crystal & symmetry & functional & calculated bandgap [eV] \\
\hline
Cs5NiAs2 & Cmcm & hybrid DFT (HSE06) & 0.60 \\